DFT results

PBEsol predicts that ordered Mg0.25Cd0.75SnO2 (P3m1, #156) has a unit cell volume (16 atoms) of 258.1 Å³.
r2SCAN predicts that Ag7ZnCr8Hf8S32 (Fmm2) has a unit cell volume of 4543 Å³ and a number of formula units Z of 4.